Computed values

| compound | space group | case | theory | remark | result |
|---|---|---|---|---|---|
| CH5B9Br5Cs | P4/nmm | - | r²SCAN+rVV10 shifted to the HSE06 gap | - | onset of direct absorption at 1 per μm 5.26 eV; calculated onset above band gap 0.74 eV; onset of direct absorption at 10 per μm 5.47 eV; direct absorption at 589 nm 0.00 per μm; efficiency of an ideal solar cell 0.5 μm thick by direct absorption 0.0 % |
| Cs2NaInI6 | Fm-3m | - | r²SCAN+rVV10 | - | volume 42.7 Å³/atom |
| TbCrTeO6 | P-31c | - | r²SCAN+U | - | electron mass (in the ab plane) 0.88 m_e; electron mass (along c) 1.1 m_e |
| BaAg2MgV2O8 | P-3 | - | r²SCAN | - | elastic constant (C15) -1.1 GPa |
| SrLaFeRuO6 | Pc | - | HSE06 | - | sizes of the largest moments within atomic spheres (Fe) 3.97 μB; sizes of the largest moments within atomic spheres (Ru) 1.18 μB; sizes of the largest moments within atomic spheres (O) 0.18 μB |
| PdSe6Br2 | P-1 | at 300 K | r²SCAN+rVV10 | - | frequency below which heat is carried in 100 nm grains (50%) 35 cm-1; frequency below which heat is carried in 100 nm grains (90%) 102 cm-1 |
| Ho2O2(SO4) | C2/c | at 300 K | r²SCAN | - | median speed (heat carriers along the worst direction) 1.6 km/s; median lifetime (heat carriers along the worst direction) 6.4 ps |
| Pd5In | Cmmm | - | r²SCAN | - | mean Bader charge (Pd) -0.18 e; mean Bader charge (In) 0.88 e |
| double perovskite Ca2CrSbO6 | - | absolute temperature 600 K | r²SCAN+U | - | lattice thermal conductivity (a) 4.0 W/(m K); lattice thermal conductivity (b) 3.9 W/(m K); lattice thermal conductivity (c) 4.1 W/(m K) |
| CoPt | R-3m | - | PBEsol | - | lowest optical phonon at the zone centre (negative if imaginary) 57.28 cm⁻¹ |
| P63/mmc Nb4AlC3(0001) on P212121 BaGeO3(001) | - | - | r²SCAN+rVV10 with HSE06 band edges | this method failed a lab check: a barrier's change between two metals on one substrate | electron barrier 0.459 eV; hole barrier 5.05 eV |
| FeCo2PtN | P4/mmm | - | r²SCAN | - | elastic constant (C11) 427 GPa; elastic constant (C12) 158 GPa; elastic constant (C13) 137 GPa; elastic constant (C33) 372 GPa; elastic constant (C44) 91.8 GPa; elastic constant (C66) 113 GPa |